First-principles data

Q: What does DFT (r2SCAN) give for TiRhSi [P-62m]?
A: The energy above hull is 22 meV/atom, the cohesive energy is 5.93 eV/atom, the states at Fermi level is 0.75 per eV per atom, the unenhanced Sommerfeld coefficient is 5.31 mJ/(mol K²) and the density is 6.92 g/cm³.

Task: estimate the DFT (r2SCAN) result for La3Mg2Al [P4/mmm].
Answer: energy above hull 29 meV/atom, cohesive energy 3.34 eV/atom, states at Fermi level 0.82 per eV per atom, unenhanced Sommerfeld coefficient 11.64 mJ/(mol K²) and density 4.50 g/cm³

Task: estimate the DFT (r2SCAN) result for Cu2MnGaSe4 [I-4].
Answer: energy above hull 11 meV/atom, cohesive energy 3.57 eV/atom, states at Fermi level 0.38 per eV per atom, unenhanced Sommerfeld coefficient 7.28 mJ/(mol K²) and density 5.34 g/cm³

Q: What does DFT (r2SCAN) give for LaPtGa2Al4 [P4/mmm]?
A: The energy above hull is 0.0 meV/atom, the cohesive energy is 4.50 eV/atom, the states at Fermi level is 0.22 per eV per atom, the unenhanced Sommerfeld coefficient is 4.16 mJ/(mol K²), the density is 6.39 g/cm³ and the formation energy with spin-orbit coupling is -0.791 eV/atom.

Task: estimate the DFT (r2SCAN) result for Ti3BBi [P63/mmc].
Answer: energy above hull 103 meV/atom, cohesive energy 4.91 eV/atom, states at Fermi level 0.41 per eV per atom, unenhanced Sommerfeld coefficient 4.85 mJ/(mol K²), density 7.45 g/cm³ and formation energy with spin-orbit coupling -0.377 eV/atom

Q: What does DFT (r2SCAN) give for Ba2Mg12Ag7 [P-6]?
A: The energy above hull is 34 meV/atom, the cohesive energy is 2.29 eV/atom, the states at Fermi level is 0.38 per eV per atom, the unenhanced Sommerfeld coefficient is 18.7 mJ/(mol K²) and the density is 4.54 g/cm³.

Q: What does PBEsol+DMFT give for MgZrRh [Pnma]?
A: The electronic heat capacity coefficient γ is 4.698 mJ/(mol K²).

Q: What does PBEsol+DMFT give for AgCuAuBr4 [I-4]?
A: The electronic heat capacity coefficient γ is 20.181 mJ/(mol K²).

Task: estimate the DFT (r2SCAN) result for MgMnAu2 [P4/mmm].
Answer: energy above hull 0.0 meV/atom, cohesive energy 3.43 eV/atom, states at Fermi level 0.29 per eV per atom, unenhanced Sommerfeld coefficient 2.76 mJ/(mol K²), density 11.65 g/cm³ and formation energy with spin-orbit coupling -0.496 eV/atom

Task: estimate the DFT (r2SCAN) result for Pt3AuSn6 [R-3m].
Answer: energy above hull 2 meV/atom, cohesive energy 4.42 eV/atom, states at Fermi level 0.30 per eV per atom, unenhanced Sommerfeld coefficient 7.0 mJ/(mol K²), density 11.14 g/cm³ and formation energy with spin-orbit coupling -0.400 eV/atom

Q: What does r2SCAN+U give for MgFeInO4 [Imma]?
A: The isochoric heat capacity (50 K) is 13.3 J/(mol K), the isochoric heat capacity (100 K) is 45.5 J/(mol K), the isochoric heat capacity (200 K) is 104.3 J/(mol K), the isochoric heat capacity (298 K) is 134.4 J/(mol K), the isochoric heat capacity (600 K) is 162.4 J/(mol K) and the isochoric heat capacity (1000 K) is 170.1 J/(mol K).

Q: What does DFT (r2SCAN) give for calcium borohydride borate (Ca3(BH4)3(BO3)) [Cmc2_1]?
A: The vibrational entropy (50 K) is 13 J/(mol K), the vibrational entropy (100 K) is 62 J/(mol K), the vibrational entropy (200 K) is 172 J/(mol K), the vibrational entropy (298 K) is 264 J/(mol K), the vibrational entropy (600 K) is 486 J/(mol K) and the vibrational entropy (1000 K) is 697 J/(mol K).

Q: What does a learned potential, harmonic, on a structure that the potential relaxed and DFT didn't give for Cu2GeTeS2 [Imm2]?
A: The ratio of the lowest phonon gap's upper edge to its lower (1 if there is no gap) by a learned potential is 1.19, the zero-point energy by a learned potential is 34.3 meV per atom and the vibrational entropy at 298 K by a learned potential is 204.0 J/(mol K).

Q: What does DFT (r2SCAN) give for Ni5PtZn2 [Cmmm]?
A: The energy above hull is 55 meV/atom, the cohesive energy is 4.16 eV/atom, the states at Fermi level is 0.63 per eV per atom, the unenhanced Sommerfeld coefficient is 11.84 mJ/(mol K²), the density is 10.95 g/cm³ and the formation energy with spin-orbit coupling is -0.168 eV/atom.

Task: estimate the PET-MAD, harmonic, on a structure that the potential relaxed and DFT didn't result for NbCuAu3As3 [Cm].
Answer: ratio of the lowest phonon gap's upper edge to its lower (1 if there is no gap) by a learned potential 1, zero-point energy by a learned potential 24.5 meV per atom and vibrational entropy at 298 K by a learned potential 322.4 J/(mol K)

Task: estimate the PBEsol+DMFT result for ZrCo4Sn [F-43m].
Answer: electronic heat capacity coefficient γ 30.420 mJ/(mol K²)

Q: What does DFT (r2SCAN) give for Ce6Mg23Ge [Fm-3m]?
A: The energy above hull is 0.0 meV/atom, the cohesive energy is 2.38 eV/atom, the states at Fermi level is 0.69 per eV per atom, the unenhanced Sommerfeld coefficient is 48.6 mJ/(mol K²) and the density is 3.15 g/cm³.

Task: estimate the r2SCAN+U result for CaNiPd3O8 [R-3m].
Answer: isochoric heat capacity (50 K) 27 J/(mol K), isochoric heat capacity (100 K) 78 J/(mol K), isochoric heat capacity (200 K) 178 J/(mol K), isochoric heat capacity (298 K) 238 J/(mol K), isochoric heat capacity (600 K) 299 J/(mol K) and isochoric heat capacity (1000 K) 315 J/(mol K)

Q: What does PET-MAD, by thermodynamic integration give for Ti3SiN [Cmcm]?
A: The melting point by a universal potential is 2645 K, the heat of fusion by a universal potential is 233.5 kJ/mol and the change of volume on melting by a universal potential is 9.5 %.

Q: What does PBEsol+DMFT give for Y2Mo2O7 pyrochlore (+0.8% [001] uniaxial strain)?
A: The electronic heat capacity coefficient γ is 139.0 mJ/(mol K²).

Task: estimate the PBEsol+DMFT result for Ca2La2Ru [P4/mmm].
Answer: electronic heat capacity coefficient γ 10.405 mJ/(mol K²)

Q: What does DFT (r2SCAN) give for YPdZn [P-62m]?
A: The energy above hull is 13 meV/atom, the cohesive energy is 3.99 eV/atom, the states at Fermi level is 0.73 per eV per atom, the unenhanced Sommerfeld coefficient is 5.19 mJ/(mol K²) and the density is 7.40 g/cm³.

Task: estimate the DFT (r2SCAN) result for ZrCoSi [Pnma].
Answer: energy above hull 0.0 meV/atom, cohesive energy 5.84 eV/atom, states at Fermi level 0.45 per eV per atom, unenhanced Sommerfeld coefficient 3.18 mJ/(mol K²) and density 6.68 g/cm³

Q: What does DFT (r2SCAN) give for SrNi4Sn2 [I4/mcm]?
A: The energy above hull is 17 meV/atom, the cohesive energy is 4.13 eV/atom, the states at Fermi level is 0.66 per eV per atom, the unenhanced Sommerfeld coefficient is 10.92 mJ/(mol K²), the density is 7.84 g/cm³ and the formation energy with spin-orbit coupling is -0.287 eV/atom.